DFT results

* Sc6FeSb2 (space group P-62m), (11-20) facet: DFT-r2SCAN surface energy per unit area 1.10 J m-2
* HfNiRhAl (space group F-43m): DFT-r2SCAN slope of ln(magnetic moment) vs. ln(volume) 1.82, bulk modulus B 186 GPa